r2SCAN with HSE06's shift predicts that amorphous Si29Ge8Se63 (remark: a learned potential made the glass; this method failed a lab check: Tauc gap, between like materials) has a theoretical optical gap E_opt from Tauc extrapolation of 2.258 eV.